1. Cs2RbFeF6 (Fm-3m): r2SCAN+U (remark: the magnetic order is undecided) maximum local moment m_max 4.10 μ_B, saturation magnetization 0.00 T, energy advantage of parallel spin alignment over the best alternative arrangement 0.0 meV per magnetic atom